Computed values

1. Na3TmY2S6 (C2/m): r²SCAN electron mass (along a) 0.51 m_e, electron mass (along b) 0.51 m_e, electron mass (normal to the ab plane) 0.74 m_e
2. wurtzite GaN, complex formed by Ca on the Ga site and F on the N site: HSE metastable transition level above valence band (0/-1) 2.93 eV, metastable transition level below conduction band (0/-1) 0.27 eV